First-principles data

At the HSE06 + SOC level, holes in MgHg3Se4 (P-43m) shows a Seebeck coefficient (1e+18 cm⁻³ doping, 900 K) of 108 μV K⁻¹, a Seebeck coefficient (1e+19 cm⁻³ doping, 900 K) of 468 μV K⁻¹, a Seebeck coefficient (1e+20 cm⁻³ doping, 900 K) of 289 μV K⁻¹ and a Seebeck coefficient (1e+21 cm⁻³ doping, 900 K) of 135 μV K⁻¹.
According to r²SCAN, NiAuS2 (R-3m) has a volume-normalised absorption cross-section of a small spherical particle in water over 400–700 nm of 14 μm²/μm³ and a volume-normalised absorption cross-section of a small spherical particle in water over 700–1350 nm of 7.6 μm²/μm³.
According to r2SCAN+rVV10 with HSE06 band edges, V2B3 (010) [Cmcm] on top of Cu2CdSnTe4 (001) [I-42m] (remark: this method failed a lab check: a barrier's change between two metals on one substrate) has an electron Schottky barrier of -0.0158 eV and a hole Schottky barrier of 0.528 eV.
According to r²SCAN, a (10-10)-oriented surface of RhNi2Te6 (P-31m) (5.8 Å thick) has a mean nearest-neighbour (NN) spacing of 2.493 Å, a slab thickness d between the centres of the outermost atoms of 3.856 Å and a shortest interatomic distance d_min of 2.462 Å.
At the HSE06 level, Rb2Cu3NiF12 (R-3m) shows a magnitude of the largest Ni magnetic moment within atomic spheres of 1.74 Bohr magnetons, a magnitude of the largest Cu magnetic moment within atomic spheres of 1.17 Bohr magnetons and a magnitude of the largest F magnetic moment within atomic spheres of 0.16 Bohr magnetons.
At the r²SCAN level, YAs2O4Cl (P4212) shows an E_hull of 0.0 meV/atom, a cohesive energy of 4.95 eV atom⁻¹ and a ρ_calc of 4.66 g/cm³.
At the r2SCAN + SOC level, ScV2Pt9 (P4/mmm) shows a magnetocrystalline anisotropy constant of 0.96 MJ/m³, a magnetic anisotropy energy (MAE) of 0.55 meV per magnetic atom and a spin-only saturation magnetization μ₀M_s of 0.16 T.
At the r²SCAN level, SrMg2Ag9 (R-3m) shows an E_f of -0.12 eV atom⁻¹.
According to PBEsol, Nb6Re7 (R-3m) has a ρ_calc of 14.45 g/cm³, a mean nearest-neighbour (NN) spacing of 2.664 Å, an a-axis length of 5.161 Å, a unit-cell edge length c of 27.80 Å and a mean distance between the Re site and its first-shell neighbors of 2.782 Å.
According to r²SCAN, Cs2AgCuBr3Cl3 (Fmm2) has a ρ_calc of 4.366 g/cm³, a mean nearest-neighbour (NN) spacing of 2.618 Å, an a-axis length of 10.38 Å, a cell parameter along the b axis of 10.97 Å, a unit-cell edge length c of 10.47 Å and a ⟨dNN⟩ for Br of 2.391 Å.
At the HSE06 level, a (311)-oriented surface of Cu2ZnO4 (Fd-3m) (top layer O (out of 3 O), then Cu, from the bulk band edges) shows an E_vac − E_VBM of 8.08 eV.
According to r²SCAN, a (221)-oriented surface of Nb6InSb (Pm-3) has a work function Φ of 3.88 eV.
According to r²SCAN, RbRa2BiO5 (Immm) has a mean Bader basin volume V_Bader of Rb of 27.6 Å^3, a mean Bader basin volume V_Bader of Ra of 28.7 Å^3, a mean Bader basin volume V_Bader of Bi of 12.8 Å^3 and a mean Bader basin volume V_Bader of O of 16.6 Å^3.
At the r²SCAN level, Ba3MgNb2O9 (P-3m1) shows a Vzz(Mg) of -0.111 ×10²¹ V/m², a ηQ(Mg) of 0.00, a magnitude of the Mg quadrupole coupling constant of 0.533 MHz, a highest-frequency Mg NQR line of 0.160 MHz, a Vzz(Nb) of 0.91 ×10²¹ V/m² and a ηQ(Nb) of 0.00.
At the r2SCAN+rVV10 level, Tl2PbHgI6 (P1) shows an E_hull of 73 meV/atom, a cohesive energy of 2.28 eV atom⁻¹, a ρ_calc of 6.08 g/cm³ and a formation energy E_f calculated with spin–orbit coupling (SOC) of -0.489 eV atom⁻¹.
According to r2SCAN+U, Cs2WF6 (P-3m1) has a mean atomic volume of 19.1 A^3/atom.
According to r2SCAN+rVV10 shifted to the HSE06 gap, Sr3CaI8 (R-3m) has a refractive index at 589 nm (E ⊥ c) of 1.94 and a RI at 589 nm (along c) of 1.92.
At the r²SCAN level, YBiCu2O2S2 (P4mm) shows a largest electro-optic tensor element rij of 14.1 pm/V, a maximum n³r of 334 pm/V and a max. EO figure of merit n³r/εr (εr parallel to the field) of 8.16 pm/V.
At the r²SCAN level, YScCu2As4 (P4mm) shows a spectral reflectance R(λ) at 450 nm of 45 %, a spectral reflectance R(λ) at 550 nm of 47 %, a spectral reflectance R(λ) at 633 nm of 50 % and a spectral reflectance R(λ) at 650 nm of 51 %.
According to r²SCAN, NbNiRh (Amm2) has an Im ε_inter at ħω = 3 eV of 29 and an Im ε_inter at ħω = 5 eV of 11.
According to r2SCAN+rVV10, a Sn (100) [I41/amd]/Bi2O2Se (101) [I4/mmm] junction has a shortest film–substrate distance of 2.15 Å.
At the r²SCAN level, Y6MgRu5 (Immm) shows an unscreened intraband plasma energy of 4.14 eV, a lowest principal unscreened plasma frequency of 3.87 eV, a lowest bulk plasmon energy of 11.29 eV, a −Re(ε)/Im(ε) at a wavelength of 633 nm of 0.26, a solar absorptivity of the opaque material of 42 % and a visible light transmittance of a 10 nm film of 35 %.
According to r²SCAN, VCu (P4/mmm) (in the VPt lattice) has a softest optical mode frequency at q = 0 (negative if unstable) of 176.4 cm-1.
At the LDA level, TiPdGe (F-43m) (+1.5% biaxial strain in (110), no Poisson relaxation) shows a strain energy per atom of 7.457 meV/atom and an average in-plane stress (tensile positive) of 5.149 GPa.